Within r2SCAN meta-GGA, MgAg3Zn2 (Cmmm) is found to have a CIELAB lightness of 84, an a* of 5, a b* (CIELAB color) of 2 and a C* value in CIELAB color space of 6. Cs2HgGaI3 (Immm) was studied in r2SCAN+rVV10, where its CIELAB lightness equals 48, its a* equals 14, its b* (CIELAB color) equals 7 and its C* value in CIELAB color space equals 16.